{"compound": "STa6", "space_group": "P-1, no. 2", "system": "at 300 K", "method": "r2SCAN meta-GGA", "remark": "metallic, and in good metals electrons carry most of the heat; the lattice part leaves out scattering by electrons, so may be too high", "single-grain lattice thermal conductivity κ_l (a axis, 100 nm grain) [W/m-K]": 4.7, "phonon thermal conductivity in the b direction inside one 100 nm grain [W/m-K]": 4.0, "κ_L ∥ c (within one 100 nm grain) [W/m-K]": 3.6}
{"compound": "Cr2IO4P", "space_group": "P2_1/c, no. 14", "system": "at 600 K", "method": "r2SCAN+U", "single-grain lattice thermal conductivity κ_l (a axis, 100 nm grain) [W/m-K]": 1.3, "phonon thermal conductivity in the b direction inside one 100 nm grain [W/m-K]": 1.1, "κ_L ∥ c (within one 100 nm grain) [W/m-K]": 1.6}